Task: estimate the GGA-PBEsol result for tetragonal PdIn₂ (space group I4/mcm, No. 140).
Answer: volume of the conventional unit cell (Z = 4) 240.5 Å³

Q: What does B3LYP give for tetragonal zinc cyanamide (ZnCN₂) (space group I4̄m2, No. 119)?
A: The unit-cell volume is 109.0 Å³, the number of formula units Z is 2 and the volume per atom is 13.63 Å³.

Task: estimate the Stillinger-Weber (force field) result for Cd5ZnS6 (space group R3).
Answer: cell volume (hexagonal axes, 36 atoms) 862.3 Å³

Task: estimate the r²SCAN result for hexagonal V₆₄SnSi₃₁C₃₂ (space group P6̄m2, No. 187).
Answer: unit cell volume 1439 Å³ and number of atoms in the cell 128

Q: What does r²SCAN give for orthorhombic Ca₂AuIn (space group Cmcm, No. 63)?
A: The cell volume is 428.6 Å³ and the number of formula units Z is 4.

Q: What does EAM (force field) give for trigonal CoPd₂Al₃ (space group P3̄m1, No. 164)?
A: The cell volume V is 90.87 Å³ and the number of atoms in the cell is 6.

Task: estimate the vdW-DF3-opt1 result for hexagonal LaAu₅ (space group P6/mmm, No. 191).
Answer: conventional cell volume (Z = 1) 124.7 Å³

Q: What does GGA-PBEsol give for CoVRhSe4 (space group Cm)?
A: The cell volume V (Z = 2) is 231.3 Å³.

Task: estimate the PET-OMAD-S (machine-learned potential) result for ZrTiN2 (space group P-6m2).
Answer: volume of the unit cell 42.08 Å³ and number of atoms in the cell 4

Task: estimate the r²SCAN+SOC result for monoclinic HfZrAu₄Cu₂Zn₄ (space group C2/m, No. 12).
Answer: cell volume V 389.2 Å³ and number of formula units Z 2

Task: estimate the GGA-PBEsol result for cubic perovskite TlNiF₃.
Answer: cell volume 66.52 Å³, number of atoms in the cell 5 and volume per atom 13.30 Å³

Task: estimate the GGA-PBE result for Au (space group Fm-3m).
Answer: volume of the unit cell (4 atoms) 73.36 Å³

Task: estimate the r²SCAN result for trigonal Y₃Zn₂Al (space group P3̄m1, No. 164).
Answer: cell volume (Z = 2) 275.9 Å³

Task: estimate the r²SCAN+D3(BJ) result for triclinic C₂FNO (space group P1̄, No. 2).
Answer: volume of the unit cell (Z = 2) 146.1 Å³

Task: estimate the GGA-PBEsol result for orthorhombic PbZn₂O₃ (space group Immm, No. 71).
Answer: unit cell volume 149.5 Å³ and number of atoms in the cell 12

Q: What does r²SCAN give for Hg4Zn2S3Te3 (space group P3m1)?
A: The volume of the unit cell is 340.3 Å³ and the number of atoms in the cell is 12.

Task: estimate the r²SCAN+rVV10 result for trigonal Bi₂InTe₃Cl₃ (space group P31m, No. 157).
Answer: cell volume V (9 atoms) 286.3 Å³ and volume per atom 31.81 Å³

Q: What does GGA-PBE give for monoclinic In₄PAs₂Sb (space group Pm, No. 6)?
A: The unit cell volume is 247.7 Å³ and the number of formula units Z is 1.

Task: estimate the r²SCAN+D3(BJ) result for monoclinic In₂TeS₄ (space group C2/m, No. 12).
Answer: volume of the conventional unit cell 363.0 Å³ and number of formula units Z 2

Q: What does r²SCAN+rVV10 give for tetragonal Tl₂HgCl₂F₂ (space group I4/mmm, No. 139)?
A: The unit cell volume (14 atoms) is 328.4 Å³.

Task: estimate the PET-OMat-S (machine-learned potential) result for CsSnBr2Cl (space group P4/mmm).
Answer: unit cell volume 196.6 Å³ and number of formula units Z 1

Q: What does rMS-RPBEl give for rhombohedral Mg₂LaTaO₆ (space group R3̄, No. 148)?
A: The unit cell volume (hexagonal axes) is 394.5 Å³ and the number of atoms in the cell is 30.

Task: estimate the GGA-PBEsol result for tetragonal ZrCoSi (space group P4/nmm, No. 129).
Answer: unit cell volume (Z = 2) 87.77 Å³ and volume per atom 14.63 Å³

Task: estimate the MS2 result for cubic HfPt₂Sn (space group Fm3̄m, No. 225).
Answer: unit-cell volume 282.2 Å³ and number of formula units Z 4